DFT results

Al4Ir2Ca [Pnma], 193Ir Mössbauer parameters; DFT (r2SCAN); mean isomer shift against Ir metal 1.37 mm/s
SnIr5Y2Si2 [P4/mbm], 193Ir Mössbauer parameters; DFT (r2SCAN); mean isomer shift against Ir metal -0.20 mm/s
Ir2RhCoLa6 [R3], 193Ir Mössbauer parameters; DFT (r2SCAN); mean isomer shift against Ir metal 3.39 mm/s
Ir2Fe [C2/m], 193Ir Mössbauer parameters; DFT (r2SCAN); mean isomer shift against Ir metal 0.38 mm/s
Ir6NiCo5 [Immm], 193Ir Mössbauer parameters; DFT (r2SCAN); mean isomer shift against Ir metal 0.58 mm/s